| crystal | space group | functional | result |
|---|---|---|---|
| Y2TeO6 | #136 | HSE06 | cell volume (Z = 2) 243.5 Å³ |
| Al4AsPS3 | P-6m2 | PBE+D3 | cell volume (9 atoms) 173.1 Å³ |